Simulation summary

Within PBEsol, pyrite-type ruthenium diselenide is found to have a unit-cell volume of 207.4 Å³ and a number of formula units Z of 4.
disilicon dinitride oxide (Si₂N₂O) [Cmc2₁] was studied in PBE, where its unit cell volume (Z = 4) equals 243.7 Å³.